DFT results

the rhombohedral SrCN$_2$(01$\bar{1}$2)/cubic SrZrO$_3$(100) interface was studied in r²SCAN+rVV10, where its interface separation energy equals 1.39 J/m², its smallest cross-interface atomic separation equals 2.29 Å and its interface dipole potential equals -0.120 eV.
PKU-5 (Al4B6O15) (at 600 K) was studied in r²SCAN, where its 50% thermal conductivity accumulation frequency equals 87 cm-1 and its 90% thermal conductivity accumulation frequency equals 228 cm-1.
Within r²SCAN+D3(BJ), triclinic YVS$_4$ in P$\bar{1}$, No. 2 is found to have an enthalpy of formation of -1.53 eV/atom.
Within r²SCAN+rVV10 with HSE06 band edges, a S interstitial in orthorhombic Cs$_3$AsS$_4$ (cesium tetrathioarsenate) in Pnma, No. 62 is found to have a double acceptor level (-1/-2) above E$_v$ of 3.14 eV and a double acceptor level (-1/-2) below E$_c$ of 0.33 eV.
Within HSE, a complex of a Si-on-Hf substitution and a F-on-O substitution in HfZrO$_4$ (hafnium zirconate) in Pc, No. 7 (ordered alloy structure) (remark: shallow levels aren't counted) is found to have a highest stable charge state of 1 e.
Within r²SCAN+rVV10, Rb₂USe₂S₂ in #71 is found to have a selenium 4p band centre (filled states only, valence band top at zero) of -1.89 eV, a S 3p electron count per atom (filled states) of 4.5 and a sulfur 3p band centre (filled states only, valence band top at zero) of -1.77 eV.
Within r²SCAN+rVV10, monoclinic Rb$_3$AcPu$_2$S$_6$ in C2/m, No. 12 is found to have a saturation magnetisation μ_0M_s of 0.33 T.
Within r²SCAN, monoclinic Ti$_6$FeNi$_5$ in P2/m, No. 10 is found to have a saturation magnetisation μ_0M_s of 0.12 T and a degree of spin polarisation at the Fermi energy of 26 %.